Computed values

Formula & Space group & Theory & Result \\
\hline
NiTaNbO6 & P-42_1m, tetragonal & a learned potential, harmonic, on a structure that the potential relaxed and DFT didn't & lowest optical phonon at Γ (negative if imaginary) by a learned potential -77 cm⁻¹; highest phonon at Γ without the LO shift by a learned potential 891 cm⁻¹; lowest phonon among the waves that double the cell (negative if imaginary) by a learned potential -78 cm⁻¹; most imaginary phonon (negative, or 0 if there is none) by a learned potential -78 cm⁻¹; top of the phonon spectrum by a learned potential 895 cm⁻¹ \\
BaNiAlSi2 & R-3m, rhombohedral & PET-MAD, harmonic, on a structure that the potential relaxed and DFT didn't & lowest optical phonon at Γ (negative if imaginary) by a learned potential 68 cm⁻¹; highest phonon at Γ without the LO shift by a learned potential 435 cm⁻¹; lowest phonon among the waves that double the cell (negative if imaginary) by a learned potential 36 cm⁻¹; most imaginary phonon (negative, or 0 if there is none) by a learned potential 0 cm⁻¹; top of the phonon spectrum by a learned potential 435 cm⁻¹; mean phonon frequency by a learned potential 222 cm⁻¹ \\